{"compound": "yttrium chromium zirconium oxide (Y17CrZr6O36)", "space_group": "P1", "method": "r²SCAN", "volume of the unit cell [Å³]": 859.2, "number of formula units Z": 1}
{"compound": "CsBiRe2O8", "space_group": "P-3m1", "method": "PET-MAD-S 1.6 (machine-learned potential)", "conventional cell volume (12 atoms) [Å³]": 270.7}
{"compound": "hauerite (MnS2)", "space_group": "Pa-3", "method": "PBE", "unit cell volume [Å³]": 215.5, "number of atoms in the cell": 12}
{"compound": "zinc-blende MgSe", "space_group": "F-43m", "method": "PBEsol", "cell volume V [Å³]": 209.3, "number of atoms in the cell": 8}
{"compound": "Ag2CuO4P", "space_group": "P-1", "method": "r²SCAN+rVV10", "conventional cell volume (16 atoms) [Å³]": 199.4}
{"compound": "Li4VCl6F", "space_group": "F-43m", "method": "r²SCAN+U", "cell volume (Z = 4) [Å³]": 1033}
{"compound": "cesium potassium vanadium iodide (Cs2KVI6)", "space_group": "Fm-3m", "method": "MACE-MPA-0 (machine-learned potential)", "cell volume (40 atoms) [Å³]": 1911, "volume per atom [Å³]": 47.78}
{"compound": "Mn2AuC", "space_group": "R-3m", "method": "r²SCAN", "unit cell volume (hexagonal axes) [Å³]": 147.2, "number of formula units Z": 3}
{"compound": "F4IKPb", "space_group": "I4mm", "method": "r²SCAN", "cell volume (Z = 2) [Å³]": 288.5}
{"compound": "C8H8Br2F2", "space_group": "P21/c", "method": "r²SCAN+rVV10", "unit cell volume (40 atoms) [Å³]": 430.4, "volume per atom [Å³]": 10.76}
{"compound": "Sc-Ni-Zn compound Sc2NiZn", "space_group": "P4/mmm", "method": "HSE06", "cell volume V (Z = 1) [Å³]": 68.97, "volume per atom [Å³]": 17.24}
{"compound": "ordered NiGe0.25Si0.75", "space_group": "R3", "method": "PET-OMat-S (machine-learned potential)", "unit-cell volume (hexagonal axes) [Å³]": 284.9, "number of atoms in the cell": 24}
{"compound": "Tl2BaSnSe4", "space_group": "P-421c", "method": "r²SCAN+rVV10", "cell volume [Å³]": 484.8, "number of atoms in the cell": 16}
{"compound": "HIn2K6NS5", "space_group": "P1", "method": "r²SCAN+rVV10", "conventional cell volume (15 atoms) [Å³]": 406.6}
{"compound": "Bi2Ge2Te5", "space_group": "R3m", "method": "LDA", "cell volume (hexagonal axes) [Å³]": 805.5, "number of atoms in the cell": 27}
{"compound": "lithium magnesium hafnium nitride (LiMg2Hf9N12)", "space_group": "P-3m1", "method": "r²SCAN", "cell volume (24 atoms) [Å³]": 269.0}
{"compound": "tantalum sulfide (Ta4S)", "space_group": "P4/nmm", "method": "r²SCAN+rVV10", "unit cell volume (10 atoms) [Å³]": 173.9, "volume per atom [Å³]": 17.39}
{"compound": "NbSn4S8Se2", "space_group": "P3m1", "method": "rev-vdW-DF2", "volume of the unit cell (15 atoms) [Å³]": 341.6, "volume per atom [Å³]": 22.78}
{"compound": "WAu5", "space_group": "Cmmm", "method": "HSE06", "cell volume V (Z = 2) [Å³]": 205.8, "volume per atom [Å³]": 17.15}
{"compound": "InGaN2", "space_group": "I-42d", "method": "HSE06+D3", "volume of the unit cell [Å³]": 207.2, "number of atoms in the cell": 16}
{"compound": "F2GeH2", "space_group": "Fmm2", "method": "rev-vdW-DF2", "cell volume [Å³]": 265.0, "number of formula units Z": 4, "volume per atom [Å³]": 13.25}
{"compound": "niobium tetratelluride", "space_group": "P4/mcc", "method": "r²SCAN+rVV10", "unit-cell volume [Å³]": 294.3, "number of atoms in the cell": 10}
{"compound": "ordered Rb0.2K0.8F", "space_group": "C2/m", "method": "HSE06", "volume of the conventional unit cell [Å³]": 401.7, "number of atoms in the cell": 20, "volume per atom [Å³]": 20.09}
{"compound": "ordered Hf0.5Ti0.5O2", "space_group": "R-3m", "method": "SevenNet-0 (machine-learned potential)", "volume of the unit cell (hexagonal axes) [Å³]": 182.4, "number of atoms in the cell": 18}
{"compound": "Ti-Ru compound Ti5Ru3", "space_group": "P4/mmm", "method": "HISS", "conventional cell volume [Å³]": 117.8, "number of atoms in the cell": 8}
{"compound": "ScRh6Ge4", "space_group": "P-6m2", "method": "r²SCAN", "unit cell volume (Z = 1) [Å³]": 165.7, "volume per atom [Å³]": 15.06}
{"compound": "La-Sc-Ag compound LaSc3Ag2", "space_group": "P4/mmm", "method": "r²SCAN", "unit cell volume [Å³]": 140.8, "number of formula units Z": 1, "volume per atom [Å³]": 23.46}
{"compound": "Hf2ZrSnO8", "space_group": "C2/m", "method": "MACE-MPA-0 (machine-learned potential)", "cell volume (Z = 2) [Å³]": 266.8}
{"compound": "Cu2S6SiZn3", "space_group": "C2", "method": "HSE06", "cell volume [Å³]": 453.4, "number of formula units Z": 2}
{"compound": "C2Mn6O", "space_group": "P42/mnm", "method": "CHGNet 0.3.0 (machine-learned potential)", "unit-cell volume (Z = 2) [Å³]": 187.9}
{"compound": "Tl2WCl6", "space_group": "I4/mmm", "method": "r²SCAN+rVV10", "conventional cell volume [Å³]": 466.4, "number of formula units Z": 2}
{"compound": "ordered ZnS0.5Te0.5", "space_group": "P-4m2", "method": "r²SCAN", "unit cell volume [Å³]": 95.36, "number of atoms in the cell": 4}